Q: What does PET-MAD-S 1.6 (machine-learned potential) give for InScSe2 in No. 12?
A: The elastic Debye temperature is 226.1 K.

Task: estimate the r2SCAN result for SrSnN in No. 129.
Answer: energy of formation -0.58 eV/atom

Task: estimate the r²SCAN+rVV10 result for Pd3IrSe8 in No. 166.
Answer: unscreened plasma energy of free electrons 2.21 eV, least unscreened plasma energy over polarisations 1.62 eV, lowest plasmon 20.12 eV, sunlight absorbed by an opaque piece 51 %, daylight through a 10 nm film 28 % and width of hyperbolic range 0.00 eV

Task: estimate the r2SCAN result for Sc5TiAu6 in Immm.
Answer: site moments (Ti) 1.46 μB

Q: What does r2SCAN give for EuSn in No. 63?
A: The log moment slope with log volume is -0.01 and the hydrostatic bulk modulus is 39.8 GPa.

Task: estimate the r²SCAN+rVV10 result for Ba2SeF2 in No. 139 (T/K = 300).
Answer: frequency below which heat is carried in 100 nm grains (50%) 71 cm-1 and frequency below which heat is carried in 100 nm grains (90%) 239 cm-1

Task: estimate the mBEEF result for FeCo4Pd in No. 191 (remark: doubtful: it includes the strain energy of another functional's geometry).
Answer: energy of formation -0.04 eV/atom

Q: What does r2SCAN give for La4NiAu in No. 11?
A: The field gradient Vzz (Ni) is 6.43 ×10²¹ V/m², the quadrupole coupling size (Ni) is 25.2 MHz and the highest NQR line (Ni) is 13.1 MHz.